Within r²SCAN, orthorhombic Sc₈Co₂Ag in #44 is found to have a single-crystal elastic constant C44 of 24.3 GPa, a single-crystal elastic constant C55 of 32.9 GPa and a single-crystal elastic constant C66 of 37.1 GPa.
Within r2SCAN+U, BaNiRu2O8 in C2/m is found to have an electron density-of-states effective mass of 3.7 m0, an effective density of states in the conduction band at 300 K of 1.8e+20 cm⁻³, a separation between the lowest conduction band and the next one of the same spin of 0.06 eV, a m_h* of 6.8 m0, a density of states effective mass of holes of 6.1 m0 and an effective DOS N_v (T = 300 K) of 3.8e+20 cm⁻³.